1. cubic aluminum nitride (F4̄3m, No. 216), temperature: 300, grain: 20, mass of: Al, mass: 40.1: Boltzmann equation in the hybrid HSE06, with Al's mass set to 40.1 ⟨κl⟩ (300 K, BTE, HSE06, one element assigned a different mass) 259.44 W/(m K), largest principal value of the HSE06 BTE lattice thermal conductivity tensor at 300 K after mass substitution on one element 259.44 W/(m K), phonon thermal conductivity κph in the lowest-κ direction at 300 K, from the Boltzmann equation with the HSE06 hybrid functional and a modified mass for one element 259.44 W/(m K), HSE06 BTE anisotropy factor of κ_lat (max/min over directions) at T = 300 K with the mass of one atomic species changed 1.00, directionally averaged lattice thermal conductivity of the isotopically pure crystal at 300 K from the Boltzmann transport equation using HSE06, with an altered atomic mass for one element 259.59 W/(m K), mean relative phonon linewidth at 300 K (BTE, HSE06, one element's mass changed) 0.25 %
2. BaSnIr2O6 (C2/m), temperature: 300, mass of: Ba, mass: 40.0: Boltzmann equation in the hybrid HSE06, with Ba's mass set to 40 ⟨κl⟩ (300 K, BTE, HSE06, one element assigned a different mass) 17.56 W/(m K), largest principal value of the HSE06 BTE lattice thermal conductivity tensor at 300 K after mass substitution on one element 25.74 W/(m K), phonon thermal conductivity κph in the lowest-κ direction at 300 K, from the Boltzmann equation with the HSE06 hybrid functional and a modified mass for one element 3.64 W/(m K), HSE06 BTE anisotropy factor of κ_lat (max/min over directions) at T = 300 K with the mass of one atomic species changed 7.08, directionally averaged lattice thermal conductivity of the isotopically pure crystal at 300 K from the Boltzmann transport equation using HSE06, with an altered atomic mass for one element 17.82 W/(m K), mean relative phonon linewidth at 300 K (BTE, HSE06, one element's mass changed) 0.84 %
3. orthorhombic ZnAlSbTe (Pmn2₁, No. 31), temperature: 300, mass of: Zn, mass: 27.0: Boltzmann equation in the hybrid HSE06, with Zn's mass set to 27 ⟨κl⟩ (300 K, BTE, HSE06, one element assigned a different mass) 22.10 W/(m K), largest principal value of the HSE06 BTE lattice thermal conductivity tensor at 300 K after mass substitution on one element 23.22 W/(m K), phonon thermal conductivity κph in the lowest-κ direction at 300 K, from the Boltzmann equation with the HSE06 hybrid functional and a modified mass for one element 21.28 W/(m K), HSE06 BTE anisotropy factor of κ_lat (max/min over directions) at T = 300 K with the mass of one atomic species changed 1.09, directionally averaged lattice thermal conductivity of the isotopically pure crystal at 300 K from the Boltzmann transport equation using HSE06, with an altered atomic mass for one element 23.09 W/(m K), mean relative phonon linewidth at 300 K (BTE, HSE06, one element's mass changed) 0.65 %
4. GaAlAsP (R3m), temperature: 300, grain: 20, mass of: P, mass: 74.9: Boltzmann equation in the hybrid HSE06, with P's mass set to 74.9 ⟨κl⟩ (300 K, BTE, HSE06, one element assigned a different mass) 47.22 W/(m K), largest principal value of the HSE06 BTE lattice thermal conductivity tensor at 300 K after mass substitution on one element 49.13 W/(m K), phonon thermal conductivity κph in the lowest-κ direction at 300 K, from the Boltzmann equation with the HSE06 hybrid functional and a modified mass for one element 43.40 W/(m K), HSE06 BTE anisotropy factor of κ_lat (max/min over directions) at T = 300 K with the mass of one atomic species changed 1.13, directionally averaged lattice thermal conductivity of the isotopically pure crystal at 300 K from the Boltzmann transport equation using HSE06, with an altered atomic mass for one element 48.25 W/(m K), mean relative phonon linewidth at 300 K (BTE, HSE06, one element's mass changed) 0.29 %